At the r²SCAN+rVV10 level, tetragonal B1 Ir3 Sb1 [I4/mmm, tetragonal] shows a conventional cell volume (Z = 4) of 301.2 Å³ and a volume per atom of 15.06 Å³.

According to r²SCAN+U, tetragonal O4 Ta1 V1 [I4_1md, tetragonal] has a volume of the conventional unit cell of 266.4 Å³ and a number of atoms in the cell of 24.